First-principles data

ScInAl2O6 (R3)
functional: SevenNet-l3i5 (machine-learned potential)
cell volume V (hexagonal axes): 309.2 Å³
number of atoms in the cell: 30

Ni3Al2O6 (Pnnm)
functional: PBE+U
cell volume V (22 atoms): 240.7 Å³

AuCu3Sn2Bi2 (P3m1)
functional: PET-OMat-S (machine-learned potential)
cell volume V: 174.0 Å³
number of atoms in the cell: 8

Ba2LaAu (Pmmn)
functional: GGA-PBEsol
cell volume V: 332.7 Å³
number of formula units Z: 2

CaY2Au2AgIn3 (Amm2)
functional: r²SCAN
cell volume V (Z = 2): 415.0 Å³

Li4AgBr5 (I4/mmm)
functional: PET-MAD-S 1.6 (machine-learned potential)
cell volume V: 432.1 Å³
number of atoms in the cell: 20

AlSnTaO6 (P21212)
functional: r2SCAN+rVV10
cell volume V (Z = 8): 763.2 Å³

D03 Fe3Si
functional: r2SCAN+rVV10
cell volume V (Z = 4): 176.8 Å³

AlPdAu6 (I4/mmm)
functional: EAM (force field)
cell volume V: 267.1 Å³
number of atoms in the cell: 16

Mg2Cd2STe3 (Cm)
functional: r²SCAN
cell volume V: 504.9 Å³
number of formula units Z: 2

LaHfSbO5 (P21/c)
functional: r2SCAN+rVV10
cell volume V (32 atoms): 439.7 Å³

WMo3O12 (Pm)
functional: r2SCAN+rVV10
cell volume V: 197.1 Å³
number of formula units Z: 1